Rh$_{4}$Ni [Immm, #71] was studied in PBEsol+DMFT, where its electronic specific-heat coefficient γ equals 22.720 mJ/(mol K²).

Within PBEsol+DMFT, HfMoGe2 [Imm2] is found to have an electronic specific-heat coefficient γ of 9.732 mJ/(mol K²).

The (001) surface of CoCu8 [I4/mmm] (3.6 Å film) was studied in PBEsol+DMFT, where its electronic specific-heat coefficient γ equals 14.715 mJ/(mol K²).

Within PBEsol+DMFT, triiron nitride (Fe3N) [P6$_{3}$22, #182] is found to have an electronic specific-heat coefficient γ of 69.92 mJ/(mol K²).

Within PBEsol+DMFT, CoNi2Cu2 [C2] is found to have an electronic specific-heat coefficient γ of 95.35 mJ/(mol K²).

TiZrSnC [P63mc] was studied in PBEsol+DMFT, where its electronic specific-heat coefficient γ equals 4.884 mJ/(mol K²).

FeCo$_{3}$B$_{2}$ [Fmm2, #42] was studied in PBEsol+DMFT, where its electronic specific-heat coefficient γ equals 88.26 mJ/(mol K²).

Within PBEsol+DMFT, Hf$_{3}$Nb$_{3}$Ru$_{4}$Ir$_{2}$ [P4/mmm, #123] (with the lattice vectors of Hf$_{3}$Zr$_{3}$Ru$_{4}$Ir$_{2}$) is found to have an electronic specific-heat coefficient γ of 45.97 mJ/(mol K²).

TbNbSi [P4/nmm, #129] was studied in PBEsol+DMFT, where its electronic specific-heat coefficient γ equals 7.914 mJ/(mol K²).

La$_{2}$NiSn [R3m, #160] was studied in PBEsol+DMFT, where its electronic specific-heat coefficient γ equals 6.432 mJ/(mol K²).

ZrPd2In [P4/mmm] was studied in PBEsol+DMFT, where its electronic specific-heat coefficient γ equals 6.016 mJ/(mol K²).

Ta2CrFeRu2 [C2/m] was studied in PBEsol+DMFT, where its electronic specific-heat coefficient γ equals 26.238 mJ/(mol K²).

Hf3RhCo2 [P4/mmm] was studied in PBEsol+DMFT, where its electronic specific-heat coefficient γ equals 21.246 mJ/(mol K²).

BaLaCoSe4 [I4mm] was studied in PBEsol+DMFT, where its electronic specific-heat coefficient γ equals 15.638 mJ/(mol K²).

Within PBEsol+DMFT, Pt$_{5}$NiAg$_{4}$ [P4/mmm, #123] (with the lattice vectors of Pt$_{5}$NiZn$_{4}$) is found to have an electronic specific-heat coefficient γ of 40.32 mJ/(mol K²).

Within PBEsol+DMFT, a (001)-oriented surface of Mg$_{2}$Ni$_{4}$C [I4$_{1}$/amd, #141] (5.6 Å thick layer) is found to have an electronic specific-heat coefficient γ of 23.758 mJ/(mol K²).

Within PBEsol+DMFT, Cr$_{8}$Co [I4/mmm, #139] (-1.2% axial strain in the [100] direction) is found to have an electronic specific-heat coefficient γ of 49.878 mJ/(mol K²).

Mg$_{2}$NiTe$_{3}$ [P6$_{3}$22, #182] was studied in PBEsol+DMFT (remark: not the ground state), where its electronic specific-heat coefficient γ equals 11.520 mJ/(mol K²).

ordered Hf$_{0.5}$Ti$_{0.5}$As$_{0.5}$P$_{0.5}$ [P-6m2, #187] was studied in PBEsol+DMFT, where its electronic specific-heat coefficient γ equals 1.682 mJ/(mol K²).

TiSi [Cmmm] (+1% uniaxial strain along [001]) was studied in PBEsol+DMFT, where its electronic specific-heat coefficient γ equals 2.878 mJ/(mol K²).

CaTiGa [P4/nmm] (on the lattice of CaScGa) was studied in PBEsol+DMFT, where its electronic specific-heat coefficient γ equals 6.549 mJ/(mol K²).

Within PBEsol+DMFT, V$_{2}$NiPd$_{5}$ [I4/mmm, #139] is found to have an electronic specific-heat coefficient γ of 144.16 mJ/(mol K²).

SrCuTeO6 [P-31c] (+0.8% biaxial strain in the (0001) plane) was studied in PBEsol+DMFT, where its electronic specific-heat coefficient γ equals 13.113 mJ/(mol K²).

Within PBEsol+DMFT, Al$_{3}$NiTe$_{4}$Br$_{4}$ [P1, #1] is found to have an electronic specific-heat coefficient γ of 26.94 mJ/(mol K²).